First-principles data

- caesium titanium bromide (Cs₂TiBr₆) (Fm3̄m, cubic): r²SCANh unit cell volume (Z = 4) 1258 Å³
- Cs₃AuS (P6₃/mmc, hexagonal): PET-OMAD-S (machine-learned potential) unit cell volume (10 atoms) 486.3 Å³
- C₄H₁₆Cl₆N₂Pt (Immm, orthorhombic): HSE06+D3 unit cell volume 780.2 Å³, number of atoms in the cell 58, volume per atom 13.45 Å³
- LuCoSi (P4/nmm, tetragonal): r²SCAN unit cell volume 97.38 Å³, number of formula units Z 2, volume per atom 16.23 Å³